First-principles data

KNaSrCl₄ [Imma, no. 74]; r²SCAN+rVV10; d_NN(Na–Cl) 2.74 Å; d_NN(Sr–Cl) 2.84 Å; d_NN(K–Cl) 2.99 Å
Hf₆PtSe₂ [P6̄2m, no. 189]; r2SCAN; d_NN(Hf–Pt) 2.65 Å; d_NN(Hf–Se) 2.81 Å